Computed values

- NbTiSi₄ in #12, (001) surface, 14.3 Å slab: PBEsol+DMFT Sommerfeld coefficient 9.432 mJ/(mol K²)
- CoLa in #194: PBEsol+DMFT Sommerfeld coefficient 16.756 mJ/(mol K²)
- ReVSe₃Te in #6, -3% equibiaxial strain in (001), other strain components zero: PBEsol+DMFT Sommerfeld coefficient 4.722 mJ/(mol K²)
- Ni₂Co₄Ir in #160: PBEsol+DMFT Sommerfeld coefficient 115.92 mJ/(mol K²)
- Cr in Im-3m: PBEsol+DMFT Sommerfeld coefficient 1.867 mJ/(mol K²); vs experiment: Sommerfeld coefficient = 1.4 mJ/(mol K²) (bcc)
- V₃Se in #223: PBEsol+DMFT Sommerfeld coefficient 7.764 mJ/(mol K²)
- CoFeV₂ in #123: PBEsol+DMFT Sommerfeld coefficient 47.08 mJ/(mol K²)
- NiCo₃Ir in #160, (11-20) surface, 3.8 Å slab: PBEsol+DMFT Sommerfeld coefficient 125.25 mJ/(mol K²)
- ScRhCuAl in F-43m: PBEsol+DMFT Sommerfeld coefficient 5.208 mJ/(mol K²)
- Sc2Ti2Sn2O in I4/mmm: PBEsol+DMFT Sommerfeld coefficient 18.074 mJ/(mol K²)
- NbCo2Ga in Fm-3m: PBEsol+DMFT Sommerfeld coefficient 26.336 mJ/(mol K²)
- V₂ZrN in #129: PBEsol+DMFT Sommerfeld coefficient 10.756 mJ/(mol K²)
- Al₆TiLu in #187: PBEsol+DMFT Sommerfeld coefficient 12.064 mJ/(mol K²)
- Sn₂Au₃AgPd₆ in #8: PBEsol+DMFT Sommerfeld coefficient 8.10 mJ/(mol K²)
- Co₈Ta in #139: PBEsol+DMFT Sommerfeld coefficient 99.45 mJ/(mol K²)
- Co2Cu3Ni3 in Pm: PBEsol+DMFT Sommerfeld coefficient 149.84 mJ/(mol K²)
- GaAl₂Co₃ in #164: PBEsol+DMFT Sommerfeld coefficient 7.506 mJ/(mol K²)
- W₂Ti₂C₃ in #12, (001) surface, 10.3 Å slab: PBEsol+DMFT Sommerfeld coefficient 9.233 mJ/(mol K²)
- VMgGe in #129, at 6 gigapascals: PBEsol+DMFT Sommerfeld coefficient 4.155 mJ/(mol K²)
- TiP in #225, at the lattice parameters of AlP: PBEsol+DMFT Sommerfeld coefficient 3.952 mJ/(mol K²)
- AlRu₂Nb in #123: PBEsol+DMFT Sommerfeld coefficient 1.672 mJ/(mol K²)
- La2NiCuGe2 in P-6m2, (11-20) surface, 4.2 Å film: PBEsol+DMFT Sommerfeld coefficient 20.718 mJ/(mol K²)
- AgAuTi in #107, at the lattice parameters of ScAuAg: PBEsol+DMFT Sommerfeld coefficient 10.635 mJ/(mol K²)
- NiCu in Amm2: PBEsol+DMFT Sommerfeld coefficient 10.968 mJ/(mol K²)
- BaCaTaNbO6 in F-43m, +1% uniaxial strain along [001]: PBEsol+DMFT Sommerfeld coefficient 8.79 mJ/(mol K²)
- Mn₃Nb₂Ta in #123, (110) surface, 4.3 Å slab: PBEsol+DMFT Sommerfeld coefficient 72.78 mJ/(mol K²)
- NiZr₃O in #63, +1.5% isotropic strain within the (010) plane: PBEsol+DMFT Sommerfeld coefficient 9.120 mJ/(mol K²)
- GaRhLi₂ in #216, -1.2% isotropic strain within the (001) plane: PBEsol+DMFT Sommerfeld coefficient 3.132 mJ/(mol K²)
- NbTaCo3Ir in R3m: PBEsol+DMFT Sommerfeld coefficient 35.736 mJ/(mol K²)
- WMoSiGe3 in Cm: PBEsol+DMFT Sommerfeld coefficient 2.244 mJ/(mol K²)
- BaVNiAsP in C2221: PBEsol+DMFT Sommerfeld coefficient 36.315 mJ/(mol K²)
- CrNb₂TaN₂ in #129: PBEsol+DMFT Sommerfeld coefficient 7.794 mJ/(mol K²)